Simulation summary

BLYP gives LuAu2 in I4/mmm a formation energy of -0.9 eV/atom.
r2SCAN+rVV10 with HSE06 band edges gives the H_i defect in SrLaSbTe in R3m (at the allowed chemical potentials that minimize its formation energy) (remark: further charges may be stable) a formation energy with Fermi level at valence band top (charge +1) of 0.79 eV and a formation energy with Fermi level at valence band top (charge -1) of 2.12 eV.
r²SCAN gives Y3Pt3Ga8 in C2/m an interband ε2 (3 eV) of 16 and an interband ε2 (5 eV) of 8.5.
r2SCAN+rVV10 shifted to the HSE06 gap predicts that Ba2TiSe4 in P21/m has a refractive index at long wavelengths of 2.43, an electronic permittivity of 5.92, a refractive index at 589 nm of 2.66, a birefringence at long wavelengths of 0.028, a birefringence at 589 nm of 0.071 and an onset of direct absorption at 1 per μm of 2.82 eV.